Simulation summary

r2SCAN+U gives Ba3Pu2MoO9 in Pc, monoclinic a magnetic moment of 6.0 μB per formula unit.

DFT (r2SCAN) gives SrMg3Tl in P4/nmm a magnetic moment of 0.00 μB per formula unit.

r2SCAN+U gives schafarzikite (FeSb2O4) a magnetic moment of 0.00 μB per formula unit.

hybrid DFT (HSE06) predicts that Li3Ca2SbO6 in C2/m, monoclinic has a magnetic moment of 0.00 μB per formula unit.

DFT-PBEsol gives BaLa2Ni2O7 in I4/mmm, tetragonal a magnetic moment of 0.00 μB per formula unit.

r2SCAN+rVV10 gives Ru2TiSb in I4/mmm, tetragonal a magnetic moment of 0.98 μB per formula unit.

DFT-PBEsol gives BaSrSbVO6 in F-43m (remark: another spin order may be lower) a magnetic moment of 2.0 μB per formula unit.

DFT (r2SCAN) gives MgTeO4 in P21/c, monoclinic a magnetic moment of 0.00 μB per formula unit.

DFT (r2SCAN) gives Pb2ZnReO6 in I4/m, tetragonal (remark: another spin order may be lower) a magnetic moment of 1.0 μB per formula unit.

r2SCAN+rVV10 gives GaS in R-3m, rhombohedral a magnetic moment of 0.00 μB per formula unit.

r2SCAN+U gives CuPO4 in Pnma a magnetic moment of 0.00 μB per formula unit.

optB86b-vdW predicts that FeTe in P63/mmc (remark: other calculations of this phase find no net moment) has a magnetic moment of 1.59 μB per formula unit.

DFT-PBE gives Tb2RuGe2 in C2/m, monoclinic (remark: 4f moments left out) a magnetic moment of 0.00 μB per formula unit.

r2SCAN+U gives LiAc2MnO6 in Fm-3m a magnetic moment of 2.0 μB per formula unit.

DFT (r2SCAN) predicts that CsRh3O6 in Cmcm, orthorhombic (remark: the magnetic order is undecided) has a magnetic moment of 0.64 μB per formula unit.

r2SCAN+rVV10 predicts that BaLa2O2F4 in P4/nmm, tetragonal has a magnetic moment of 0.00 μB per formula unit.